Simulation summary

HSE06 with r2SCAN's spin-orbit shift gives a vertical WSTe/PtTeS heterostructure of monolayers (remark: unreliable, as it has next to no gap) a calculated energy gap of PtTeS of 1.23 eV and a calculated energy gap of WSTe of 1.65 eV.